Computed values

At the HSE06 level, a Ta interstitial in Sr2TaN3 [C2/c, No. 15] (remark: further charges may be stable) shows a transition level (+5/+3) above Ev of 1.17 eV, a transition level (+5/+3) below Ec of 2.34 eV, a transition level (+3/+1) above Ev of 1.95 eV, a transition level (+3/+1) below Ec of 1.56 eV, a donor level (+1/0) above Ev of 2.43 eV and a donor level (+1/0) below Ec of 1.08 eV. According to r2SCAN+rVV10, I-42d CdSnP2(110) on R3m MoS2(0001) has a work of interfacial separation of 0.26 J/m^2, a shortest distance across the interface of 3.10 Å and an interfacial dipole shift of -0.07 eV. At the r2SCAN+U level, Ba2Fe3F10 [P2_1/c, No. 14] shows an electron effective mass of 8.00 m_0. According to TPSS, Ni2Al [Fd-3m, No. 227] (at the lattice parameters of Ni2In) has a density of states within about 0.2 eV of the Fermi energy of 1.282 states/eV per atom and a maximum local spin moment of 0.000 Bohr magnetons. At the r2SCAN+rVV10 level, Sn3TeSe8 [R-3m, No. 166] shows an exfoliation energy per unit area of 16.6 meV/Å², a per-atom exfoliation energy of 71 meV atom⁻¹ and an exfoliation energy from a more stable stacking of 17.6 meV/Å². At the r2SCAN+U level, a (112) slab of NiGaCrO4 [P4_122, No. 91] shows a surface formation energy of 1.98 J/m^2. According to r2SCAN, NpRh2Ge2 [I4/mmm] has a magnetic moment per atom of 0.87 Bohr magnetons per atom. At the PET-OMAD-S+D3(BJ) (machine-learned potential) level, Cd2HgZn2Te5 [R3m, No. 160] shows a frequency of the lowest Γ-point optical mode (negative values denote imaginary frequencies) of 17.07 1/cm. According to r2SCAN, La2Pd3AuGa4 [P-4m2] has a reflectance at a wavelength of 450 nm of 50 %, a reflectance at a wavelength of 550 nm of 59 %, a reflectance at a wavelength of 633 nm of 63 % and a reflectance at a wavelength of 650 nm of 64 %. At the r2SCAN + SOC level, electron carriers in Ruddlesden-Popper SrSm2Al2O7 shows a thermoelectric power (TEP) at 900 K with doping of 1e+18 per cubic centimetre of -572 μV K⁻¹, a thermoelectric power (TEP) at 900 K with doping of 1e+19 per cubic centimetre of -375 μV K⁻¹, a thermoelectric power (TEP) at 900 K with doping of 1e+20 per cubic centimetre of -188 μV K⁻¹ and a thermoelectric power (TEP) at 900 K with doping of 1e+21 per cubic centimetre of -56 μV K⁻¹. At the r2SCAN + SOC level, BaAg2SnSe2S2 [C2, No. 5] (remark: The undoped crystal's own electrons and holes change the coefficient by 10 μV/K or more up to 10¹⁸ per cm³ at 900 K, and the second set's often at heavier doping and lower temperature too. Those values hang on the gap, and on giving electrons and holes the same relaxation time. r2SCAN usually makes a gap too narrow. HSE06 gives these bands a gap of 1.14 eV) shows an intrinsic thermopower at room temperature of -208 μV K⁻¹, an intrinsic thermopower at 600 K of -98 μV K⁻¹ and an intrinsic thermopower at 900 K of -40 μV K⁻¹. According to r2SCAN+rVV10, Na2TlSbBr6 [R3, No. 146] has a 4p orbital population per Br atom (occupied states) of 5.5 and an occupied Br 4p band centre relative to the VBM of -2.09 eV.